Computed values

| Compound | Symmetry | Method | Result |
|---|---|---|---|
| Ti3Rh2Zn3 | P-62m, hexagonal | DFT (r2SCAN) | Ti-site V_zz 3.90 ×10²¹ V/m²; (V_xx − V_yy)/V_zz at the Ti site 0.84; absolute value of the nuclear quadrupole coupling constant of titanium 23.3 MHz; highest NQR transition frequency for Ti 4.61 MHz; Rh-site V_zz 5.00 ×10²¹ V/m²; (V_xx − V_yy)/V_zz at the Rh site 0.00 |
| YCrTaO6 | P-31c, trigonal | r²SCAN+U | 4d orbital population per Y atom (occupied states) 1.0; normalized first moment of the occupied Y 4d projected density of states about the VBM -3.48 eV; 3d orbital population per Cr atom (occupied states) 3.9; normalized first moment of the occupied Cr 3d projected density of states about the VBM -3.13 eV; 5d orbital population per Ta atom (occupied states) 2.3; normalized first moment of the occupied Ta 5d projected density of states about the VBM -4.31 eV |
| Na2VBr2Cl2 | Cmmm, orthorhombic | r²SCAN+U+rVV10 | mean V spin magnetic moment including the spin polarization it induces 3 Bohr magnetons |
| Ba3Pb2PaO9 | P-3m1 | DFT (r2SCAN) | Pb-site V_zz -0.84 ×10²¹ V/m²; (V_xx − V_yy)/V_zz at the Pb site 0.00 |